Simulation summary

1. w-AlN, Ir$_{\mathrm{Al}}$ center, 1 of 24 replaced: r2SCAN-L (remark: doubtful: it includes the strain energy of another functional's geometry) substitution energy 7.4 eV